Within rev-vdW-DF2, AgAuS (C2/c) is found to have a cell volume (Z = 8) of 539.3 Å³.

Within GGA-PBEsol, Zr₄Co₃NiSi₄ (I-42m) is found to have a unit cell volume (Z = 2) of 381.5 Å³ and a volume per atom of 15.89 Å³.

GaScAl₃N₅ (P1) was studied in GGA-PBEsol, where its cell volume V equals 113.5 Å³ and its number of formula units Z equals 1.

Y₅Si₂Te₂ (Cmce) was studied in r²SCAN, where its unit cell volume (Z = 4) equals 931.7 Å³ and its volume per atom equals 25.88 Å³.

Within r²SCAN, Sc4HgS2 (Cmcm) is found to have a cell volume V (28 atoms) of 566.2 Å³.

Within MACE-MPA-0+D3(BJ) (machine-learned potential), In₄Te₂SeS (Cm) is found to have a volume of the conventional unit cell of 509.4 Å³, a number of formula units Z of 2 and a volume per atom of 31.84 Å³.

Within HSE06+D3(BJ), In₂BiSbSe₄Te₂ (Cm) is found to have a cell volume of 538.9 Å³, a number of atoms in the cell of 20 and a volume per atom of 26.95 Å³.

V₆O₁₃ (C2/m) was studied in SCAN, where its unit-cell volume (38 atoms) equals 429.8 Å³.

Within SevenNet-0 (machine-learned potential), Zr6SiP2 (P-62m) is found to have a unit cell volume of 172.7 Å³, a number of atoms in the cell of 9 and a volume per atom of 19.19 Å³.

Within r²SCAN+SOC, BaYPd₂Ga₂ (P-3m1) is found to have a cell volume of 140.8 Å³ and a number of atoms in the cell of 6.

MgAg₄P₂ (P4₂/mnm) was studied in r²SCAN+D3(BJ), where its cell volume (Z = 2) equals 254.0 Å³.

Within r²SCAN+U, Cu2VO3 (P1) is found to have a volume of the conventional unit cell (Z = 2) of 134.0 Å³ and a volume per atom of 11.17 Å³.

Within r²SCAN, Cs₃BeF₅ (I4/mcm) is found to have a unit cell volume (36 atoms) of 737.6 Å³.

TmAgSe₂ (P-42₁m) was studied in MACE-MPA-0 (machine-learned potential), where its volume of the conventional unit cell equals 192.5 Å³, its number of formula units Z equals 2 and its volume per atom equals 24.06 Å³.

Within r²SCAN, NbMoSiGe (Pmm2) is found to have a volume of the unit cell of 128.0 Å³, a number of formula units Z of 2 and a volume per atom of 16.00 Å³.

Within HSE, ZrVCu₂Ga₄ (P4mm) is found to have a cell volume of 122.3 Å³ and a number of atoms in the cell of 8.

Tl2ClBr (Imma) was studied in PET-OMAD-S (machine-learned potential), where its volume of the unit cell equals 1070 Å³ and its number of formula units Z equals 8.

RaV₂O₆ (C222) was studied in r²SCAN, where its cell volume V (54 atoms) equals 891.0 Å³ and its volume per atom equals 16.50 Å³.

Mg₆Pd₂Al (P-3m1) was studied in PET-MAD-S 1.6 (machine-learned potential), where its volume of the conventional unit cell (Z = 1) equals 161.5 Å³.

Within vdW-DF-C09, CsTaI₆ (C2/m) is found to have a volume of the conventional unit cell (Z = 2) of 658.0 Å³.

SiSn (P63mc) was studied in LDA, where its volume of the conventional unit cell (4 atoms) equals 103.4 Å³.

Within MACE-MPA-0+D3(BJ) (machine-learned potential), KTe (Pbam) is found to have a cell volume of 276.0 Å³ and a number of atoms in the cell of 8.

Within PET-MAD-S 1.6 (machine-learned potential), MgY2 (P4/mmm) is found to have a cell volume V of 179.0 Å³, a number of atoms in the cell of 6 and a volume per atom of 29.84 Å³.

Within LDA, Pd4GeSi (P4mm) is found to have a volume of the conventional unit cell of 86.88 Å³, a number of formula units Z of 1 and a volume per atom of 14.48 Å³.

Cd₄N₆ICl (C2) was studied in r²SCAN, where its unit-cell volume equals 353.8 Å³ and its number of atoms in the cell equals 24.

In2SbBi (P21/m) was studied in SevenNet-l3i5 (machine-learned potential), where its cell volume V (Z = 2) equals 244.2 Å³ and its volume per atom equals 30.53 Å³.

Within r²SCAN, Sc3H2S2 (R-3m) is found to have a unit cell volume (hexagonal axes, Z = 3) of 293.4 Å³ and a volume per atom of 13.97 Å³.

Within MS2, VOCl (Pmmn) is found to have a conventional cell volume of 105.5 Å³ and a number of formula units Z of 2.

Within r²SCAN, Ni₅Ge (Cmmm) is found to have a unit cell volume of 130.5 Å³, a number of formula units Z of 2 and a volume per atom of 10.88 Å³.

AgPdF₆ (P-1) was studied in r²SCAN, where its unit cell volume (Z = 2) equals 212.6 Å³.

Within RPBE, CoIn₂ (C2/c) is found to have a cell volume of 462.6 Å³, a number of atoms in the cell of 24 and a volume per atom of 19.28 Å³.

Within LDA, PdTeSe (P2₁/c) (remark: doubtful: this method may have relaxed the cell to another structure than the given one) is found to have a unit-cell volume of 251.9 Å³ and a number of formula units Z of 4.